DFT results

- LiNiGa (P63/mmc): DFT (r2SCAN) N_3d(EF) of Ni in states/(eV·Ni atom) 0.65, N_4s(EF) of Ga in states/(eV·Ga atom) 0.11, N_4p(EF) of Ga in states/(eV·Ga atom) 0.52
- NdZn11 (I4_1/amd): DFT (r2SCAN) N_5d(EF) of Nd in states/(eV·Nd atom) 0.76, N_3d(EF) of Zn in states/(eV·Zn atom) 0.006
- Ag3SeS (C2/m): DFT (r2SCAN) N_4d(EF) of Ag in states/(eV·Ag atom) 0.15, N_4p(EF) of Se in states/(eV·Se atom) 0.67, N_3p(EF) of S in states/(eV·S atom) 0.46
- CeRuIn5 (P4/mmm): DFT (r2SCAN) N_5d(EF) of Ce in states/(eV·Ce atom) 0.44, N_4f(EF) of Ce in states/(eV·Ce atom) 0.69, N_4d(EF) of Ru in states/(eV·Ru atom) 0.80, N_5s(EF) of In in states/(eV·In atom) 0.030, N_5p(EF) of In in states/(eV·In atom) 0.24
- Pd5GaP (P4/mmm): DFT (r2SCAN) N_4d(EF) of Pd in states/(eV·Pd atom) 0.082, N_4s(EF) of Ga in states/(eV·Ga atom) 0.038, N_4p(EF) of Ga in states/(eV·Ga atom) 0.13, N_3p(EF) of P in states/(eV·P atom) 0.14
- La2Pd3As (Fmmm): DFT (r2SCAN) N_5d(EF) of La in states/(eV·La atom) 0.35, N_4f(EF) of La in states/(eV·La atom) 0.048, N_4d(EF) of Pd in states/(eV·Pd atom) 0.15, N_4s(EF) of As in states/(eV·As atom) 0.023, N_4p(EF) of As in states/(eV·As atom) 0.26
- V4AuSnC2 (P-6m2): DFT (r2SCAN) N_3d(EF) of V in states/(eV·V atom) 0.88, N_5d(EF) of Au in states/(eV·Au atom) 0.25, N_5s(EF) of Sn in states/(eV·Sn atom) 0.084, N_5p(EF) of Sn in states/(eV·Sn atom) 0.18, N_2p(EF) of C in states/(eV·C atom) 0.077
- ZrTi5Zn4 (P4/mmm): DFT (r2SCAN) N_4d(EF) of Zr in states/(eV·Zr atom) 0.53, N_3d(EF) of Ti in states/(eV·Ti atom) 0.78, N_3d(EF) of Zn in states/(eV·Zn atom) 0.009
- LaCu4In8 (I4/mmm): DFT (r2SCAN) N_5d(EF) of La in states/(eV·La atom) 0.56, N_4f(EF) of La in states/(eV·La atom) 0.20, N_3d(EF) of Cu in states/(eV·Cu atom) 0.091, N_5s(EF) of In in states/(eV·In atom) 0.12, N_5p(EF) of In in states/(eV·In atom) 0.22
- LaRuRh2Ga4 (R-3m): DFT (r2SCAN) N_5d(EF) of La in states/(eV·La atom) 0.69, N_4f(EF) of La in states/(eV·La atom) 0.063, N_4d(EF) of Ru in states/(eV·Ru atom) 0.54, N_4d(EF) of Rh in states/(eV·Rh atom) 0.36, N_4s(EF) of Ga in states/(eV·Ga atom) 0.011, N_4p(EF) of Ga in states/(eV·Ga atom) 0.18
- CaMg2In4 (I4/mmm): DFT (r2SCAN) N_3d(EF) of Ca in states/(eV·Ca atom) 0.40, N_5s(EF) of In in states/(eV·In atom) 0.10, N_5p(EF) of In in states/(eV·In atom) 0.44
- Au5Sb3 (P4/mmm): DFT (r2SCAN) N_5d(EF) of Au in states/(eV·Au atom) 0.089, N_5s(EF) of Sb in states/(eV·Sb atom) 0.050, N_5p(EF) of Sb in states/(eV·Sb atom) 0.47